Simulation summary

Crystal, Symmetry, Theory, Result
CuBe₂GaS₄, I4̄, DFT (r2SCAN), volume of the unit cell 261.4 Å³; number of formula units Z 2; volume per atom 16.34 Å³
half-Heusler ZrCoAs, -, DFT (PBE), volume of the unit cell (Z = 4) 199.1 Å³; volume per atom 16.59 Å³